Formula & Space group & System & Theory & Result \\
\hline
β-Al$_{0.75}$In$_{0.25}$GaO$_{3}$–β-Al$_{1.5}$Ga$_{0.5}$O$_{3}$ heterointerface, strained to β-Al$_{1.25}$In$_{0.25}$Ga$_{0.5}$O$_{3}$ ($\bar{2}$01) & - & - & a dielectric-dependent hybrid + SOC & electron barrier from the first layer into the second 0.712 eV; calculated first layer's gap 5.60 eV; calculated second layer's gap 6.77 eV \\
Ge$_{6}$SiC & R3m, No. 160 & -1% uniaxial deformation along [0001] & GFN1-xTB (tight binding) & density of states within about 0.2 eV of the Fermi level 0.132 states/eV per atom; energy relative to the unstrained cell 0.867 meV/atom; uniaxial stress, positive in tension -1.256 GPa \\